Sr(VO)2(PO4)2 (#43), at 600 kelvin by r2SCAN+U => κph ∥ a 2.3 W/(m K), κL along b 2.1 W/(m K), phonon thermal conductivity parallel to c 3.0 W/(m K)